With DFT (r2SCAN), we obtain for the indium aluminum antimonide In5Al2Sb7 (R3m) a volume of 33.5 Å³ per atom.
Calculations on the niobium germanide NbGe2 (I4/mmm) with optB88-vdW yield a volume of 17.2 Å³ per atom.
Calculations on Cs2F4O2Re (C2/m) with DFT (r2SCAN) yield a volume of 18.9 Å³ per atom.
Calculations on the lanthanum iridium selenide La5IrSe4 (I4/mmm) with r²SCAN+rVV10 yield a volume of 27.9 Å³ per atom.
With DFT (r2SCAN), we obtain for Sc6Ta2C7 (Fm-3m) a volume of 12.8 Å³ per atom.
With DFT (PBEsol), we obtain for the tantalum silicide TaSi (Pnma) a volume of 15.1 Å³ per atom.
Calculations on Sr2Au3Ge (R-3m) with rev-vdW-DF2 yield a volume of 22.7 Å³ per atom.
Calculations on the zinc cadmium aluminum chloride ZnCdAl2Cl8 (P1) with SevenNet-l3i5+D3(BJ) (machine-learned potential) yield a volume of 27.4 Å³ per atom.
Calculations on the sodium copper niobium sulfide Na2CuNbS4 (I-42m) with DFT (r2SCAN) yield a volume of 23.9 Å³ per atom.
With DFT-LDA, we obtain for Pt3Au (Pm-3m) a volume of 15.2 Å³ per atom.
Calculations on the lutetium bismuth oxide Lu2BiO2 (I4/mmm) with DFT (r2SCAN) yield a volume of 19.1 Å³ per atom.
With DFT (r2SCAN), we obtain for ZrRh5As (P4/mmm) a volume of 15.3 Å³ per atom.